crystal & symmetry & theory & net spin moment [μ_B/atom] \\
\hline
cubic AlCo$_{4}$Ti & #216 & r²SCAN & 0.88 \\
CdPo & F-43m & r²SCAN & 0.00 \\
rhombohedral CuNa$_{3}$S$_{8}$Ti$_{3}$ & #166 & r²SCAN & 0.00 \\
rhombohedral AuMnTe$_{2}$ & #166 & r2SCAN+rVV10 & 0.00 \\
PuZnGa & Imma & LDA & 1.76 \\
fayalite (Fe$_{2}$O$_{4}$Si) & - & BLYP & 0.56 \\
monoclinic C$_{4}$CrHfZr$_{2}$ & #12 & r²SCAN & 0.24 \\
monoclinic MoO$_{7}$Te$_{2}$ & #14 & r²SCAN & 0.00 \\
tetragonal Al$_{3}$CrTi$_{4}$ & #123 & r²SCAN & 0.04 \\
tetragonal As$_{2}$Zn & #141 & r2SCAN+rVV10 & 0.00 \\
Rb2ScNp3O12 & C2/m & r2SCAN+U & 0.00 \\
rhombohedral Co$_{2}$HfNiO$_{6}$ & #146 & r²SCAN & 0.20 \\